{"compound": "Al5As3Sb2", "space_group": "Cm", "method": "r²SCAN", "remark": "doubtful", "average electron effective mass [m_e]": 0.35}
{"compound": "Ag2PbNpCl8", "space_group": "P-1", "method": "r²SCAN+rVV10", "average electron effective mass [m_e]": 48.00}
{"compound": "MgP2O6", "space_group": "C2/c", "method": "r²SCAN", "average electron effective mass [m_e]": 0.51}
{"compound": "CaPdP2O7", "space_group": "Imma", "method": "r²SCAN", "average electron effective mass [m_e]": 4.70}
{"compound": "AgVO2(SeO3)", "space_group": "Pbcm", "method": "r²SCAN", "average electron effective mass [m_e]": 1.10}
{"compound": "Na2Cr2TaSe6", "space_group": "C2/m", "method": "r²SCAN", "average electron effective mass [m_e]": 1.70}
{"compound": "C18H10Cl2O2S2", "space_group": "P-1", "system": "pressurized to 0.5 GPa", "method": "r²SCAN+D3(BJ)", "remark": "doubtful", "average electron effective mass [m_e]": 5.28}
{"compound": "CuCoS2", "space_group": "R-3m", "method": "r²SCAN", "average electron effective mass [m_e]": 0.52}
{"compound": "Cu2NiGeS4", "space_group": "C2", "method": "r²SCAN", "average electron effective mass [m_e]": 2.50}
{"compound": "K2Ge2F4ICl", "space_group": "Pm", "method": "SCAN", "remark": "doubtful", "average electron effective mass [m_e]": 0.91}
{"compound": "Ag3CuSe2", "space_group": "I4_132", "method": "r²SCAN", "average electron effective mass [m_e]": 0.12}
{"compound": "C2ClNO", "space_group": "P-1", "method": "GLLB-SC", "remark": "doubtful", "average electron effective mass [m_e]": 5.59}
{"compound": "BaCaPdO3", "space_group": "C2/m", "method": "r²SCAN", "average electron effective mass [m_e]": 0.51}
{"compound": "CsRbAuF6", "space_group": "Cm", "method": "r²SCAN", "average electron effective mass [m_e]": 11.00}
{"compound": "Rb3TlZn2F8", "space_group": "P-3m1", "method": "r²SCAN", "average electron effective mass [m_e]": 0.74}
{"compound": "FrOCN", "space_group": "Ima2", "method": "r²SCAN", "average electron effective mass [m_e]": 0.48}
{"compound": "Ruddlesden-Popper Ba2PbO4", "space_group": "I4/mmm", "method": "r²SCAN", "average electron effective mass [m_e]": 0.48}
{"compound": "KPb2UBr8", "space_group": "P2/m", "method": "r²SCAN+U", "average electron effective mass [m_e]": 0.78}
{"compound": "RbAgSe", "space_group": "P-6m2", "method": "r²SCAN+rVV10", "average electron effective mass [m_e]": 0.10}
{"compound": "Na2SiO3", "space_group": "Cmc21", "method": "r²SCAN", "average electron effective mass [m_e]": 0.48}
{"compound": "Ba2SnPbO6", "space_group": "C2/m", "method": "PBEsol", "average electron effective mass [m_e]": 0.47}
{"compound": "CaPd3O6", "space_group": "Cmmm", "method": "r²SCAN", "average electron effective mass [m_e]": 2.20}
{"compound": "YSc2In2N5", "space_group": "R3m", "system": "+1% axial strain in the [0001] direction", "method": "PBEsol", "average electron effective mass [m_e]": 0.34}
{"compound": "BaNi2V2O8", "space_group": "R-3", "method": "r²SCAN+U", "average electron effective mass [m_e]": 6.00}
{"compound": "Ba4N2FI", "space_group": "R-3m", "method": "HSE06", "average electron effective mass [m_e]": 0.60}
{"compound": "AuAlS2", "space_group": "Pccm", "method": "r²SCAN+D3(BJ)", "average electron effective mass [m_e]": 0.34}
{"compound": "KMnGeF5", "space_group": "C2/c", "method": "r²SCAN+U", "average electron effective mass [m_e]": 2.10}
{"compound": "C8H7ClO2Ru", "space_group": "P-1", "system": "+3% equibiaxial strain in (001), other strain components zero", "method": "HSE06+D3(BJ)", "average electron effective mass [m_e]": 2.76}
{"compound": "Rb2HOCl", "space_group": "P2_1/m", "method": "PBEsol", "average electron effective mass [m_e]": 0.42}
{"compound": "MgAlInS2Te2", "space_group": "C2", "system": "lattice parameters set to CdAlInS2Te2 values", "method": "PBEsol+D3(BJ)", "average electron effective mass [m_e]": 0.25}
{"compound": "CsHgPuS3", "space_group": "Cmcm", "method": "r²SCAN+rVV10", "average electron effective mass [m_e]": 4.90}
{"compound": "Si2H7NS", "space_group": "Cc", "system": "+1.5% equibiaxial strain in (001), other strain components zero", "method": "r²SCAN+rVV10", "average electron effective mass [m_e]": 0.59}